Computed values

When Zr4FeNi (I422) is calculated with LAK (remark: doubtful: it includes the strain energy of another functional's geometry), the ΔE_mix vs. I4/mcm Zr2Ni and I4/mcm Zr2Fe is 5.345 meV atom⁻¹.